| formula | theory | work of separation (WoS) [J m-2] | shortest distance across the interface [angstrom] | work function difference (Ru minus ThGe) [eV] |
|---|---|---|---|---|
| hexagonal Ru (101̄0)/NaCl-type ThGe (100) junction | r2SCAN+rVV10 | 3.96 | 2.37 | 1.07 |